First-principles data

rhombohedral Cd<sub>3</sub>Mg<sub>2</sub>Se<sub>3</sub>Te<sub>2</sub> in R3m, [0001] axis strained uniaxially by -3.6% by rev-vdW-DF2 => total energy per atom referenced to zero strain 6.420 meV per atom, uniaxial stress (tension positive) -1.755 GPa
γ-indium(II) selenide in R3m, [11-20] axis strained uniaxially by -1.6% by rev-vdW-DF2 => total energy per atom referenced to zero strain 1.373 meV per atom, uniaxial stress (tension positive) -0.874 GPa
87R-carborundum, (11-20) biaxial strain, ε = +1.2% by PBEsol => total energy per atom referenced to zero strain 5.015 meV per atom, average in-plane normal stress (+ tensile, − compressive) 6.377 GPa
LaPdZnGe2 in I-4m2, -1% biaxial strain in the (110) plane by PET-MAD-S 1.6 (machine-learned potential) => total energy per atom referenced to zero strain 1.739 meV per atom, average in-plane normal stress (+ tensile, − compressive) -1.439 GPa
ε-SnAg<sub>3</sub>, [010] axis strained uniaxially by -0.75% by PBEsol => total energy per atom referenced to zero strain 0.263 meV per atom, uniaxial stress (tension positive) -0.697 GPa
cubic ZnNiCoZr in F-43m, [111] axis strained uniaxially by +1% by PET-OMat-S (machine-learned potential) => total energy per atom referenced to zero strain 0.752 meV per atom, uniaxial stress (tension positive) 1.671 GPa
tetragonal titanium orthosilicate in I-4, (001) biaxial strain, ε = +1.5% by PBEsol => total energy per atom referenced to zero strain 2.379 meV per atom, average in-plane normal stress (+ tensile, − compressive) 1.300 GPa
orthorhombic lanthanum yttriate in Imma, (100) biaxial strain, ε = -1% by PET-OMat-S (machine-learned potential) => total energy per atom referenced to zero strain 2.537 meV per atom, average in-plane normal stress (+ tensile, − compressive) -2.626 GPa
rhombohedral ordered Cd<sub>0.75</sub>Hg<sub>0.25</sub>S in R3m, +3% biaxial (11-20) strain at constant perpendicular cell length by SevenNet-0 (machine-learned potential) => total energy per atom referenced to zero strain 15.25 meV per atom, average in-plane normal stress (+ tensile, − compressive) 2.963 GPa
rhombohedral ordered Mg<sub>0.5</sub>Zn<sub>0.5</sub>O in R3m, [11-20] axis strained uniaxially by -1.5% by rigid-ion Morse (force field) => total energy per atom referenced to zero strain 0.795 meV per atom, uniaxial stress (tension positive) -1.462 GPa
cubic InCu<sub>4</sub>Ca in F-43m, (110) biaxial strain, ε = +3% by PET-OMat-S (machine-learned potential) => total energy per atom referenced to zero strain 11.94 meV per atom, average in-plane normal stress (+ tensile, − compressive) 3.788 GPa
monoclinic In<sub>3</sub>PAsSb in Pm, [100] axis strained uniaxially by -2.4% by PBEsol => total energy per atom referenced to zero strain 3.557 meV per atom, uniaxial stress (tension positive) -1.522 GPa
orthorhombic Mn<sub>2</sub>La<sub>2</sub>O<sub>5</sub> in Pbam, sheared by +3% between the [001] and [010] axes by SevenNet-0 (machine-learned potential) => total energy per atom referenced to zero strain 1.409 meV per atom, shear component of the stress tensor 1.002 GPa
Ba3SrHf4O12 in Amm2, +2.4% biaxial strain in the (001) plane by PET-MAD-S 1.6 (machine-learned potential) => total energy per atom referenced to zero strain 15.82 meV per atom, average in-plane normal stress (+ tensile, − compressive) 7.151 GPa
Sr2Au3Ag4 in Fmmm, +1.5% uniaxial strain along [001], other dimensions held by MACE-MPA-0 (machine-learned potential) => total energy per atom referenced to zero strain 1.423 meV per atom, uniaxial stress (tension positive) 1.321 GPa
monoclinic SnCa<sub>2</sub>Sr<sub>4</sub>GeSe<sub>8</sub> in C2/m, sheared by +1.2% between the [001] and [010] axes by MACE-MPA-0 (machine-learned potential) => total energy per atom referenced to zero strain 0.562 meV per atom, shear component of the stress tensor 0.522 GPa